First-principles data

GeNi9 (space group P4/mmm); GGA-PBEsol (remark: the magnetic order is undecided); magnetization M 0.43 μB per atom
B2RuY (space group Pnma); GGA-PBEsol; ωln 27.7 meV; London magnetic penetration depth of the defect-free crystal 129 nm; relative width of the superconducting gap distribution on the Fermi surface 49 %; λep⟨(ħω)²⟩ 1478 meV²
F6TiZr (space group R-3m); r2SCAN+U; avg. Bader vol. (Zr) 10.0 Å³; avg. Bader vol. (Ti) 10.9 Å³; avg. Bader vol. (F) 17.0 Å³
GeNiSi (space group Pnma); PET-OMat-S (machine-learned potential); E_f -0.13 eV per atom